{"compound": "Ba₃(AsO₄)₂", "space_group": "R-3m, no. 166", "method": "the RPA on the bulk modulus (on r2SCAN's orbitals)", "B_RPA [GPa]": 81}